compound	space group	case	method	result
trigonal Cu₂ZnGaSi₂P₃S₃	#144	carriers: electrons	HSE06	minimum direct CB1–CB2 splitting near the CBM (HSE06, up to 5 eV) 0.01 eV; limited electron m*_DOS (HSE06) 1.95 m_e
tetragonal ZnSi₇P₂	#119	-	HSE06	minimum direct CB1–CB2 splitting near the CBM (HSE06, up to 5 eV) 0.11 eV